Calculated properties

With r2SCAN, we obtain for SnGe2N4 (#74) (+1.5% biaxial strain in the (010) plane) a lowest optical phonon at the zone centre (negative if imaginary) of 105.0 cm⁻¹, a mean lattice thermal conductivity at 300 K of 21.29 W/(m K) and a mean lattice thermal conductivity at 300 K with a single isotope of each element of 22.07 W/(m K).

With r2SCAN, we obtain for Rb4KH5 (#166) (-2% biaxial strain in the (0001) plane) a lowest optical phonon at the zone centre (negative if imaginary) of 34.53 cm⁻¹, a mean electronic relative permittivity of 2.656, a long-wavelength refractive index (mean over directions) of 1.630 and a birefringence (extraordinary less ordinary index) of 0.003.

With PBEsol, we obtain for Li6PO5Br (F-43m) a lowest optical phonon at the zone centre (negative if imaginary) of 91.71 cm⁻¹, a mean electronic relative permittivity of 2.921, a long-wavelength refractive index (mean over directions) of 1.709 and a birefringence (extraordinary less ordinary index) of 0.000.

Calculations on RbKAuSb (#11) (on the lattice of RbKAuAs) with PBEsol yield a lowest optical phonon at the zone centre (negative if imaginary) of 42.17 cm⁻¹.

Calculations on HgCdS2 (#8) with HSE06 yield a lowest optical phonon at the zone centre (negative if imaginary) of 27.88 cm⁻¹.

Calculations on Sc5As4S (I4/mmm) with PET-OMat-S (machine-learned potential) yield a lowest optical phonon at the zone centre (negative if imaginary) of 64.39 cm⁻¹.

With rVV10, we obtain for Hf3S2Se2Te2 (#156) (-2.25% biaxial strain in the (0001) plane) a lowest optical phonon at the zone centre (negative if imaginary) of 16.82 cm⁻¹.

With r2SCAN+D3(BJ)-ATM, we obtain for Zn3SbI3 (#6) a lowest optical phonon at the zone centre (negative if imaginary) of 33.16 cm⁻¹, a mean electronic relative permittivity of 5.758 and a long-wavelength refractive index (mean over directions) of 2.400.

Calculations on Hg2MgSe2Te (Immm) with PBEsol yield a lowest optical phonon at the zone centre (negative if imaginary) of 33.59 cm⁻¹.

With PBEsol, we obtain for double perovskite Cs2AgInF6 (#225) a lowest optical phonon at the zone centre (negative if imaginary) of 56.70 cm⁻¹.

Calculations on SiGe2 (#58) with HSE06 yield a lowest optical phonon at the zone centre (negative if imaginary) of 62.81 cm⁻¹.

Calculations on WMoPt2 (Cmmm) with PBEsol yield a lowest optical phonon at the zone centre (negative if imaginary) of 62.38 cm⁻¹, an electron-phonon coupling constant λ of 0.588 and an electrons' mean free path at 300 K of 4.548 nm.

Calculations on CoPt5 (P4/mmm) with EAM (force field) yield a lowest optical phonon at the zone centre (negative if imaginary) of 55.93 cm⁻¹.

With SevenNet-l3i5 (machine-learned potential), we obtain for La2PdGa (#38) (remark: doubtful: it relaxed to a cell whose proportions differ from the given one's by over 8%) a lowest optical phonon at the zone centre (negative if imaginary) of 52.48 cm⁻¹.

With PET-OMat-S (machine-learned potential), we obtain for In4Ga2P5As (P3m1) a lowest optical phonon at the zone centre (negative if imaginary) of 33.75 cm⁻¹, a mean lattice thermal conductivity at 300 K of 18.41 W/(m K), a lattice thermal conductivity across the c axis at 300 K of 19.53 W/(m K), a lattice thermal conductivity along the c axis at 300 K of 16.18 W/(m K) and a mean lattice thermal conductivity at 300 K with a single isotope of each element of 18.56 W/(m K).

Calculations on Mg2CoSn (#194) (-2% uniaxial strain along [11-20]) with r2SCAN yield a lowest optical phonon at the zone centre (negative if imaginary) of 83.76 cm⁻¹.

With PBEsol+D3, we obtain for SrMg2Bi2 (I4/mmm) (-2% biaxial strain in the (001) plane) a lowest optical phonon at the zone centre (negative if imaginary) of 64.27 cm⁻¹.

With PBEsol, we obtain for Ti2ZnGa (P4/mmm) a lowest optical phonon at the zone centre (negative if imaginary) of 155.2 cm⁻¹.

Calculations on SrZrAu2 (#123) with PET-OMat-S (machine-learned potential) yield a lowest optical phonon at the zone centre (negative if imaginary) of 56.11 cm⁻¹.

With r2SCAN, we obtain for BaMg6In2 (#123) a lowest optical phonon at the zone centre (negative if imaginary) of 64.61 cm⁻¹.

With MACE-MPA-0 (machine-learned potential), we obtain for AgCuSn4 (#123) a lowest optical phonon at the zone centre (negative if imaginary) of 40.61 cm⁻¹.

With SevenNet-0 (machine-learned potential), we obtain for Ti2NbCu (Fm-3m) a lowest optical phonon at the zone centre (negative if imaginary) of 114.6 cm⁻¹.

With r2SCAN, we obtain for TaNbPd2 (#99) a lowest optical phonon at the zone centre (negative if imaginary) of 130.0 cm⁻¹.

With r2SCAN, we obtain for alpha-Na2UO4 (+4.5% shear strain between [100] and [010]) a lowest optical phonon at the zone centre (negative if imaginary) of 57.60 cm⁻¹, a mean electronic relative permittivity of 3.581 and a long-wavelength refractive index (mean over directions) of 1.892.

With PET-OMAD-S (machine-learned potential), we obtain for Ti2RuMoN2 (#44) a lowest optical phonon at the zone centre (negative if imaginary) of 162.5 cm⁻¹.

Calculations on Ga6P2As3Sb (#115) (+3% biaxial strain in the (001) plane, other dimensions held) with SevenNet-0 (machine-learned potential) yield a lowest optical phonon at the zone centre (negative if imaginary) of 42.56 cm⁻¹.

With HSE12, we obtain for Li4Be4AsP3 (#44) a lowest optical phonon at the zone centre (negative if imaginary) of 101.4 cm⁻¹.

Calculations on LaYTa2O8 (P2) with PBEsol yield a lowest optical phonon at the zone centre (negative if imaginary) of 107.8 cm⁻¹, a mean electronic relative permittivity of 4.730 and a long-wavelength refractive index (mean over directions) of 2.175.

Calculations on Cs2Y2CaMgSe6 (#38) with r2SCAN yield a lowest optical phonon at the zone centre (negative if imaginary) of 23.16 cm⁻¹, a mean electronic relative permittivity of 4.463 and a long-wavelength refractive index (mean over directions) of 2.112.

With PBEsol, we obtain for LaPtSi (#109) (-1% biaxial strain in the (001) plane) a lowest optical phonon at the zone centre (negative if imaginary) of 71.01 cm⁻¹.

With PBEsol, we obtain for BaCaGa4O8 (#44) (at 5 GPa) a lowest optical phonon at the zone centre (negative if imaginary) of 92.82 cm⁻¹, a mean electronic relative permittivity of 3.662 and a long-wavelength refractive index (mean over directions) of 1.913.

Calculations on Rh2AgIn (#123) with PBEsol yield a lowest optical phonon at the zone centre (negative if imaginary) of 142.1 cm⁻¹.